Calculated properties

Nb2Mo3Se10 (space group Cm), at 2 GPa by GFN1-xTB (tight binding) (remark: doubtful: the average over energy may be far from the value at the Fermi level itself, and can even change the other way) => N(E) within ~0.4 eV of EF 0.629 states/eV per atom
Pb5SSe2Te2 (space group R3m) by MACE-MPA-0 (machine-learned potential) => heat of formation -0.5 eV atom⁻¹
YRh2GaPb (space group P4/nmm) by hybrid DFT (HSE06) (remark: doubtful: it relaxed to a cell whose proportions differ from the given one's by over 8%) => minimum optical phonon frequency ω_min at the Γ point (imaginary modes negative) -35.32 1/cm
BiSe2 (space group C2/m), mobile holes (h⁺) by HSE06 + spin-orbit coupling => S (600 K, doping 1e+18 cm⁻³) 551 μV/K, S (600 K, doping 1e+19 cm⁻³) 357 μV/K, S (600 K, doping 1e+20 cm⁻³) 184 μV/K, S (600 K, doping 1e+21 cm⁻³) 80 μV/K
GaRh2Sc2 (space group Immm) by DFT (r2SCAN) => C44 14.2 GPa, C55 30.1 GPa, C66 51.4 GPa
Na2AgTlF6 (space group R3) by DD-RSH-CAM => computed Eg 6.0 eV
Hf4S (space group P2/c) by r2SCAN with the coupling to phonons => electronic specific heat coefficient γ calculated with r2SCAN 9.42 mJ/(mol K²)
C6H4MoN6O8Zn2 (space group I-42m) by r2SCAN+rVV10 and r2SCAN => largest longitudinal component of the piezoelectric stress tensor in any direction 0.03 C/m2, maximum piezoelectric strain constant in shear 6.6 pC/N, hydrostatic piezoelectric strain coefficient (magnitude) 0.0 pC/N, maximum k_t² 0.3 %, maximum squared thickness-shear coupling factor 0.7 %, largest effective e31 of a substrate-clamped film 0.09 C/m2
Nb2IrB2 (space group P4/mbm) by DFT (r2SCAN) => DOS(EF) (with SOC) 0.67 per eV per atom, SOC-corrected cohesive energy 7.04 eV atom⁻¹
Ca2Al2O5 (space group Fmmm), La on Ca's site, in the growth that favours it most by r2SCAN with HSE06 band edges => E_f(q = +1, EF = E_VBM) -2.92 eV
AgCuSb (space group I4/mmm) by DFT (r2SCAN) => volume 19 Å³/atom
CdHg2Te3 (space group Imm2), temperature: 300 by r2SCAN+rVV10 => 4-phonon to total scattering rate ratio for heat-carrying modes (phonon BTE, r2SCAN, 300 K) 42.8 %, thermal-conductivity-weighted median phonon mean free path at 300 K from r2SCAN BTE calculations 20.3 nm, increase in lattice thermal conductivity on isotopic purification at 300 K (dispersion-corrected r2SCAN) 0.15 %
YSc3Ir4 (space group P4/mmm) by DFT (r2SCAN) => lightness (L*) 78, CIE a* 4, b* value 26, CIELAB chroma C* 26
SnInRbAs2 (space group C2/m) by hybrid DFT (HSE06) => computed minimum direct energy gap 0.62 eV, computed Eg^SOC 0.44 eV, computed direct gap Eg,dir with spin-orbit coupling included 0.61 eV
Ga3PdSr2 (space group Pmm2) by DFT (r2SCAN) => shortest Ga–Ga distance 2.49 Å, closest Pd–Ga contact distance 2.51 Å, closest Sr–Ga contact distance 3.38 Å, closest Sr–Pd contact distance 3.38 Å
In2Y5O2 (space group Imma) by DFT (r2SCAN) => heat of formation -1.7 eV atom⁻¹
Be2ZnTe3 (space group Cc) by DD-RSH-CAM with spin-orbit coupling => computed Eg 2.7 eV
Sn3AsSe6 (space group P2_1/m) by r2SCAN+rVV10 (remark: metallic, and in good metals electrons carry most of the heat) => bulk/shear modulus ratio 2.09, P-wave velocity VP 2.95 km/s, transverse elastic wave velocity vt 1.59 km/s, average speed of sound 1.78 km/s, Debye temperature (ΘD) 179 K, minimum lattice thermal conductivity κ_min 0.39 W/(m·K)
Ca5SrBa3 (space group P6_3/mcm) by DFT (r2SCAN) => density of electronic states at εF 0.80 per eV per atom
PdIr2Y3 (space group Cmmm) by DFT (r2SCAN) => spectral width of the indefinite-permittivity range 0.00 eV, mean imaginary part of the interband dielectric function from 800 to 2500 nm 37
Na2Sc2PaSe6 (space group C2/m) by hybrid DFT (HSE06) => computed Eg 1.7 eV
Laves phase Cu3Mg2Si, (10-12) surface by DFT (r2SCAN) (remark: on (10−12), N next to Cu and Mg, H to Cu) => r²SCAN co-adsorption energy of adjacent NH3 fragments -1.08 eV
BiEu2Ba2AsO (space group I4mm) by r2SCAN+rVV10 => closest Eu–O contact distance 2.46 Å, closest Ba–O contact distance 2.73 Å, closest Eu–As contact distance 3.23 Å, closest Eu–Bi contact distance 3.44 Å
TaRuSe4 (space group Pmn21) by r2SCAN+rVV10 => ruthenium 4d density of states at the Fermi energy per eV per ruthenium atom 0.24, tantalum 5d density of states at the Fermi energy per eV per tantalum atom 0.18, selenium 4p density of states at the Fermi energy per eV per selenium atom 0.23